DFT results

We ran DFT-HSE06 on a neutral Ge-on-Ga antisite defect in Ca₃Pd₂Ga₃Ge (P31m, trigonal) (relative to the pure elements, supercell of 27 atoms) (remark: doubtful: it includes the strain energy of another functional's geometry) and found that its defect formation energy is 0.22 eV.
When CH₄O₂N₂ (P2₁2₁2₁, orthorhombic) is calculated with r²SCAN+rVV10, the bulk modulus is 33 GPa.
When Nb₃CN₂ (Cm, monoclinic) is calculated with PET-OMAD-S (machine-learned potential), the lowest optical phonon at the zone centre (negative if imaginary) is 204.2 cm⁻¹.
When a pair made of Mg incorporated on the Hf sublattice and La incorporated on the Hf sublattice in ordered Hf₀.₅Zr₀.₅O₂ (Pc, monoclinic) (chemically ordered alloy) is calculated with PBE0, the binding energy (positive if they attract) (La_Hf(-1) + Mg_Hf(-2) → La_Hf–Mg_Hf(-3)) is -0.16 eV.